First-principles data

| crystal | space group | functional | result |
|---|---|---|---|
| La3Mg5 | Cmmm | r2SCAN | ΔE_hull 66 meV/atom; cohesion energy 2.62 eV per atom; D(E_F) 0.81 per eV per atom; unenhanced Sommerfeld coefficient γ 15.28 mJ/(mol K²); density 3.76 g/cm^3 |
| Ba1 Co1 Ni1 P2 | I-4m2, no. 119 | r2SCAN | ΔE_hull 8 meV/atom; cohesion energy 4.50 eV per atom; D(E_F) 0.63 per eV per atom; unenhanced Sommerfeld coefficient γ 7.45 mJ/(mol K²); density 5.80 g/cm^3 |
| Mn1 Nb2 Ru1 | Fm-3m, no. 225 | r2SCAN | ΔE_hull 121 meV/atom; cohesion energy 5.69 eV per atom; D(E_F) 0.82 per eV per atom; unenhanced Sommerfeld coefficient γ 7.72 mJ/(mol K²); density 9.32 g/cm^3 |
| Pd8 S1 Se2 | C2/m, no. 12 | r2SCAN | ΔE_hull 114 meV/atom; cohesion energy 3.85 eV per atom; D(E_F) 0.50 per eV per atom; unenhanced Sommerfeld coefficient γ 13.0 mJ/(mol K²); density 9.97 g/cm^3 |
| Ag1 Mg1 Pd2 Sc4 | R-3m, no. 166 | r2SCAN | ΔE_hull 52 meV/atom; cohesion energy 4.11 eV per atom; D(E_F) 0.69 per eV per atom; unenhanced Sommerfeld coefficient γ 12.96 mJ/(mol K²); density 5.62 g/cm^3 |
| Ga1 O1 Sc4 | Cmcm, no. 63 | r2SCAN | ΔE_hull 99 meV/atom; cohesion energy 4.90 eV per atom; D(E_F) 0.64 per eV per atom; unenhanced Sommerfeld coefficient γ 9.06 mJ/(mol K²); density 4.16 g/cm^3 |
| Ca1 Co2 Si2 | I4/mmm, no. 139 | r2SCAN | ΔE_hull 0.0 meV/atom; cohesion energy 4.72 eV per atom; D(E_F) 0.32 per eV per atom; unenhanced Sommerfeld coefficient γ 3.80 mJ/(mol K²); density 4.81 g/cm^3 |
| La2 Pb1 Se1 | I4_1/amd, no. 141 | r²SCAN+rVV10 | ΔE_hull 2 meV/atom; cohesion energy 5.11 eV per atom; D(E_F) 0.21 per eV per atom; unenhanced Sommerfeld coefficient γ 2.00 mJ/(mol K²); density 7.25 g/cm^3; E_form (SOC) -1.580 eV per atom |
| Ag3 La1 Zn1 | I4mm, no. 107 | r2SCAN | ΔE_hull 59 meV/atom; cohesion energy 3.02 eV per atom; D(E_F) 0.54 per eV per atom; unenhanced Sommerfeld coefficient γ 6.40 mJ/(mol K²); density 8.13 g/cm^3 |
| Sc6MgPt5 | Immm | r2SCAN | ΔE_hull 29 meV/atom; cohesion energy 5.65 eV per atom; D(E_F) 0.65 per eV per atom; unenhanced Sommerfeld coefficient γ 18.4 mJ/(mol K²); density 9.64 g/cm^3; E_form (SOC) -1.115 eV per atom |
| Se6 Sn5 | C2/m, no. 12 | r²SCAN+rVV10 | ΔE_hull 46 meV/atom; cohesion energy 3.47 eV per atom; D(E_F) 0.33 per eV per atom; unenhanced Sommerfeld coefficient γ 8.5 mJ/(mol K²); density 5.96 g/cm^3; E_form (SOC) -0.414 eV per atom |
| Ag1 Cu2 F8 Sn1 | C2/m, no. 12 | r2SCAN | ΔE_hull 91 meV/atom; cohesion energy 3.70 eV per atom; D(E_F) 0.51 per eV per atom; unenhanced Sommerfeld coefficient γ 14.3 mJ/(mol K²); density 4.97 g/cm^3; E_form (SOC) -1.948 eV per atom |
| Ce1 Mg1 Si2 | I4_1/amd, no. 141 | r2SCAN | ΔE_hull 0.0 meV/atom; cohesion energy 4.34 eV per atom; D(E_F) 0.42 per eV per atom; unenhanced Sommerfeld coefficient γ 3.92 mJ/(mol K²); density 4.38 g/cm^3 |
| Bi2 Co1 Ni1 O6 | P2_1/c, no. 14 | r2SCAN | ΔE_hull 50 meV/atom; cohesion energy 4.30 eV per atom; D(E_F) 0.38 per eV per atom; unenhanced Sommerfeld coefficient γ 8.9 mJ/(mol K²); density 9.37 g/cm^3; E_form (SOC) -1.099 eV per atom |
| Hf2VRu5B2 | P4/mbm | r2SCAN | ΔE_hull 0.0 meV/atom; cohesion energy 6.84 eV per atom; D(E_F) 0.32 per eV per atom; unenhanced Sommerfeld coefficient γ 7.5 mJ/(mol K²); density 11.82 g/cm^3; E_form (SOC) -0.720 eV per atom |
| Tl2AgCuF8 | P-1 | r2SCAN | ΔE_hull 70 meV/atom; cohesion energy 3.27 eV per atom; D(E_F) 0.13 per eV per atom; unenhanced Sommerfeld coefficient γ 3.8 mJ/(mol K²); density 7.08 g/cm^3; E_form (SOC) -1.745 eV per atom |
| Pd1 Pt1 Sn2 | P2_1/m, no. 11 | r2SCAN | ΔE_hull 116 meV/atom; cohesion energy 4.51 eV per atom; D(E_F) 0.35 per eV per atom; unenhanced Sommerfeld coefficient γ 3.28 mJ/(mol K²); density 11.53 g/cm^3; E_form (SOC) -0.414 eV per atom |
| ZrCuAu2 | Pmmn | r2SCAN | ΔE_hull 46 meV/atom; cohesion energy 4.55 eV per atom; D(E_F) 0.45 per eV per atom; unenhanced Sommerfeld coefficient γ 4.24 mJ/(mol K²); density 13.35 g/cm^3; E_form (SOC) -0.467 eV per atom |
| Au3 Ba4 Sr1 | Cc, no. 9 | r2SCAN | ΔE_hull 16 meV/atom; cohesion energy 3.14 eV per atom; D(E_F) 0.65 per eV per atom; unenhanced Sommerfeld coefficient γ 12.24 mJ/(mol K²); density 5.70 g/cm^3; E_form (SOC) -0.612 eV per atom |
| Au6Ge2Bi | C2/m | r2SCAN | ΔE_hull 78 meV/atom; cohesion energy 3.32 eV per atom; D(E_F) 0.35 per eV per atom; unenhanced Sommerfeld coefficient γ 7.47 mJ/(mol K²); density 13.9 g/cm^3; E_form (SOC) 0.085 eV per atom |
| Mn1 Ru3 Y2 | P6_3/mmc, no. 194 | r2SCAN | ΔE_hull 0.0 meV/atom; cohesion energy 5.37 eV per atom; D(E_F) 0.77 per eV per atom; unenhanced Sommerfeld coefficient γ 10.92 mJ/(mol K²); density 8.31 g/cm^3 |
| Cu1 O6 Ru1 Sr2 | I4/m, no. 87 | r²SCAN+U | ΔE_hull 15 meV/atom; D(E_F) 0.48 per eV per atom; unenhanced Sommerfeld coefficient γ 11.2 mJ/(mol K²); density 5.96 g/cm^3 |
| Ca8Mg2Ga | C2/m | r2SCAN | ΔE_hull 46 meV/atom; cohesion energy 2.19 eV per atom; D(E_F) 0.93 per eV per atom; unenhanced Sommerfeld coefficient γ 24.1 mJ/(mol K²); density 1.88 g/cm^3 |
| Ag3 Sb1 Se4 | I-42m, no. 121 | r²SCAN+rVV10 | ΔE_hull 52 meV/atom; cohesion energy 3.01 eV per atom; D(E_F) 0.004 per eV per atom; unenhanced Sommerfeld coefficient γ 0.08 mJ/(mol K²); density 5.82 g/cm^3; E_form (SOC) -0.113 eV per atom |